First-principles data

r2SCAN+U gives SrLa3Mn3CrO12 in R3, #146 (at 300 K) a phonon frequency below which 50% of the heat is carried for a grain size of 100 nm of 91 cm⁻¹ and a phonon frequency below which 90% of the heat is carried for a grain size of 100 nm of 385 cm⁻¹. DFT (r2SCAN) predicts that tetragonal Ba2YCu3O6 in P4/mmm, #123 (at 300 K) has a phonon frequency below which 50% of the heat is carried for a grain size of 100 nm of 97 cm⁻¹ and a phonon frequency below which 90% of the heat is carried for a grain size of 100 nm of 306 cm⁻¹. DFT (r2SCAN) predicts that CaGaB3O7 in Cmme (at 600 K) has a phonon frequency below which 50% of the heat is carried for a grain size of 100 nm of 178 cm⁻¹ and a phonon frequency below which 90% of the heat is carried for a grain size of 100 nm of 693 cm⁻¹. r2SCAN+U gives perovskite RbMnF3 in Pm-3m, #221 (at 300 K) a phonon frequency below which 50% of the heat is carried for a grain size of 100 nm of 123 cm⁻¹ and a phonon frequency below which 90% of the heat is carried for a grain size of 100 nm of 275 cm⁻¹. DFT (r2SCAN) gives GaNbO4 in P2/c, #13 (at 600 K) a phonon frequency below which 50% of the heat is carried for a grain size of 100 nm of 105 cm⁻¹ and a phonon frequency below which 90% of the heat is carried for a grain size of 100 nm of 369 cm⁻¹. r2SCAN+U gives TbMnO3 in Pnma, #62 (at 600 K) a phonon frequency below which 50% of the heat is carried for a grain size of 100 nm of 77 cm⁻¹ and a phonon frequency below which 90% of the heat is carried for a grain size of 100 nm of 437 cm⁻¹. DFT (r2SCAN) predicts that ordered Mg0.125Cd0.875O in P3m1, #156 (at 300 K) has a phonon frequency below which 50% of the heat is carried for a grain size of 100 nm of 59 cm⁻¹ and a phonon frequency below which 90% of the heat is carried for a grain size of 100 nm of 105 cm⁻¹. r2SCAN+U gives BaMnO3 in P63cm, #185 (at 600 K) a phonon frequency below which 50% of the heat is carried for a grain size of 100 nm of 237 cm⁻¹ and a phonon frequency below which 90% of the heat is carried for a grain size of 100 nm of 444 cm⁻¹. r2SCAN+U gives NiTeO4 in P21/c, #14 (at 600 K) a phonon frequency below which 50% of the heat is carried for a grain size of 100 nm of 108 cm⁻¹ and a phonon frequency below which 90% of the heat is carried for a grain size of 100 nm of 233 cm⁻¹. r2SCAN+U predicts that CoCrSbO6 in P42nm, #102 (at 600 K) has a phonon frequency below which 50% of the heat is carried for a grain size of 100 nm of 123 cm⁻¹ and a phonon frequency below which 90% of the heat is carried for a grain size of 100 nm of 306 cm⁻¹. DFT (r2SCAN) gives BaSi7N10 in Pc, #7 (at 600 K) a phonon frequency below which 50% of the heat is carried for a grain size of 100 nm of 237 cm⁻¹ and a phonon frequency below which 90% of the heat is carried for a grain size of 100 nm of 566 cm⁻¹. DFT (r2SCAN) predicts that Mg6Sn2Ge in Immm, #71 (at 600 K) has a phonon frequency below which 50% of the heat is carried for a grain size of 100 nm of 66 cm⁻¹ and a phonon frequency below which 90% of the heat is carried for a grain size of 100 nm of 203 cm⁻¹.